We ran r2SCAN with spin–orbit coupling on NaClF6 [C2/m] and found that its valence-band spin splitting is 0.00 meV, its linear spin-splitting coefficient for holes is 0.00 eV Å, its conduction-band spin splitting is 0.00 meV and its coefficient α of the linear-in-k spin splitting in the conduction band is 0.00 eV Å. When AuSb2H4F16 [P-1, #2] is calculated with hybrid DFT (HSE06), the calculated E_g is 3.20 eV.